UBiSe4 [#12]
functional: r2SCAN+rVV10
volume: 30.3 Å³ per atom

Al5CuRu4, (110) film, thickness ≈ 9 Å, indexed as {310} in the underlying cubic cell, Ni substituted for the outermost Ru
functional: BEEF-vdW
calculated band gap: 0.00 eV

BaIrP2O8 [#12]
functional: DFT (r2SCAN)
P–O nearest-neighbor distance: 1.51 Å
Ir–O nearest-neighbor distance: 1.95 Å
Ba–O nearest-neighbor distance: 2.78 Å

Al3Rh2Hf3 [#189], point defect H_i (q = 0), 24-atom supercell, referenced to the pure elements
functional: rMS-RPBEl
remark: doubtful: it includes the strain energy of another functional's geometry
energy of formation: 0.10 eV

Sn2Ni [#2]
functional: DFT (r2SCAN)
mean Bader charge on nickel atoms: -0.47 e
mean Bader charge on tin atoms: 0.23 e

CdHgZn8S2Te8 [Cm]
functional: DFT (PBEsol)
volume: 27.4 Å³ per atom

TcRb2F6 [#164]
functional: r2SCAN and HSE06
optical dielectric constant: 2.24
ionic dielectric constant: 3.71
index of refraction (n): 1.50
n_max − n_min: 0.025
optical reflectivity at photon energies below Eg: 0.040
optical polarizability: 10.3 Å³ per formula unit

NiAlAm3S7 [P63]
functional: DFT (r2SCAN)
hole eff. mass (ab plane): 9.8 mₑ
effective mass of holes in the c direction: 6.2 mₑ

IrAuS2 [#166], uniaxial strain ∥ [0001]: +1%
functional: hybrid DFT (HSE06)
calculated band gap: 2.07 eV

Cm6WO12 [#148]
functional: DFT (r2SCAN)
VB1–VB2 splitting in the spin channel of the VBM: 0.00 eV

BaSeF [#12]
functional: r2SCAN+rVV10 and r2SCAN
electron Fröhlich parameter αe: 4.57
stabilisation energy of the electron polaron: 137 meV
effective mass of the electron polaron: 6.6 mₑ
Fröhlich polaron coupling constant for holes: 5.36
hole polaron binding energy: 163 meV
effective LO phonon energy ħω_LO: 28 meV

AgZnInF6 [P-31c], holes
functional: r2SCAN + SOC
remark: The holes are so heavy that they may hop rather than move in bands, which the calculation assumes
largest ratio of power factor to scattering time at 300 K: 15 ×10¹⁰ W/(m K² s)

β-SrCN2
functional: DFT (LDA)
formation energy per atom: -1.01 eV atom⁻¹
measured: SrCN2 (phase not stated): formation enthalpy = -0.786 eV/atom (298 K)

Ba3In2As4O16 [#14]
functional: DFT (r2SCAN)
energy above the convex hull: 0.0 meV/atom
atomisation energy per atom: 4.81 eV atom⁻¹
density ρ: 5.29 g/cm^3

Rb2Ge3Br8 [#12]
functional: r2SCAN+rVV10
Ge–Br nearest-neighbor distance: 2.69 Å
Rb–Br nearest-neighbor distance: 3.36 Å

Al2BiLaO6 [#44], point defect P_O (site 2 of 3), doped with 2.78% phosphorus
functional: DFT (r2SCAN)
total spin moment per cell: 1 μ_B
maximum atom-resolved spin moment: 0.260 μ_B

Zr5Te6 [#164], evaluated at temperature T = 600 K
functional: r2SCAN+rVV10
remark: metallic, and in good metals electrons carry most of the heat; the lattice part leaves out scattering by electrons, so may be too high
lattice component of thermal conductivity (κl): 0.80 W m⁻¹ K⁻¹
κL (isotopically pure): 0.80 W m⁻¹ K⁻¹
lattice thermal conductivity κL for 100 nm grains: 0.71 W m⁻¹ K⁻¹
thermal diffusivity due to phonons: 0.50 mm²/s
volumetric heat capacity at constant volume: 1.59 MJ/(m³ K)
heat-capacity-weighted anharmonic phonon linewidth as a percentage of frequency: 5.5

Pd2La2Se [#166]
functional: r2SCAN+rVV10
density of states at the Fermi level: 0.12 per eV per atom

PdBa4As2 [#9]
functional: strained cells' levels (r2SCAN, without spin-orbit coupling)
conduction-band deformation potential: 1.3 eV

BaBF5 [#31]
functional: DFT (r2SCAN)
remark: signs depend on the cell's orientation
second-order NLO tensor element d33: 0.27 pm/V
second-order NLO tensor element d31: -0.15 pm/V
second-order NLO tensor element d32: -0.05 pm/V

TiSi2 (010) (Fddd)/hexagonal CdSe (10-10)
functional: r2SCAN+rVV10
shortest nearest-neighbour distance across the interface: 2.61 Å
interfacial dipole: -0.42 eV

BaSnS3 [Pnma], V on Sn's site, in the growth that favours it most
functional: r2SCAN+rVV10 with HSE06 band edges
E_form (EF at midgap): 0.44 eV

Ca2Rb2O3 [#14]
functional: r2SCAN shifted to the HSE06 gap
refractive index at 40° from [001] at a wavelength of 589 nm: 1.74
real part of the refractive index for E ∥ b at 589 nm: 1.75
index of refraction at 15° to the a-axis for a wavelength of 589 nm: 1.76

rhombohedral LaOF [R-3m]
functional: DFT (r2SCAN)
density ρ: 6.05 g/cm^3
decomposition energy (negative if stable): -58 meV/atom
atomisation energy per atom: 6.70 eV atom⁻¹
measured: LaOF (CaF2 type, Fm-3m): density = 6 g/cm³ (X-ray density from lattice constants, X-ray diffraction)

L12 Pd3Fe, evaluated at temperature T = 600 K
functional: DFT (r2SCAN)
median heat-carrier MFP: 3.4 nm
κ-weighted median phonon speed: 2.4 km s⁻¹
median phonon lifetime (heat-carrying modes): 1.3 ps

Cu3Sr2O5 [#65]
functional: PET-OMat-S (machine-learned potential)
softest optical mode frequency at q = 0 (negative if unstable): 57.93 cm^-1

NiSe [#166]
functional: hybrid DFT (HSE06)
calculated band gap: 0.00 eV

Be2HgTl2Cl6 [#2]
functional: r2SCAN+rVV10
occupation n_6s per Tl atom: 1.9
Tl 6s-band center vs. VBM (occupied states): -3.52 eV
occupation n_6p per Tl atom: 0.7
occupation n_5d per Hg atom: 10
Hg 5d-band center vs. VBM (occupied states): -4.24 eV
occupation n_3p per Cl atom: 5.4

YbGa2Al2 [I4/mmm], (100) surface, 6.2 Å film
functional: rVV10
electron work function: 4.37 eV

CuMgBa6 [#139]
functional: vdW-DF-cx
DOS within ~0.2 eV of EF: 1.278 states/eV per atom

SnCuAg2Se4 [#82], (001) surface, outermost layer half a plane of AgCu, subsurface 2 Se
functional: r2SCAN+rVV10
mean surface energy γ: 0.59 J/m²
half the trace of the mean surface stress tensor (tensile positive): 0.0 N/m

CuLa2FrS4 [#63]
functional: r2SCAN+rVV10 shifted to the HSE06 gap
calculated optical absorption onset relative to Eg: 1.26 eV
direct optical absorption onset E_onset at 10 μm⁻¹: 3.45 eV
optical absorption coefficient for vertical transitions at a wavelength of 589 nm: 0.40 per μm
maximum theoretical PV efficiency for a 0.5-micrometer-thick absorber (direct absorption only): 8.1 %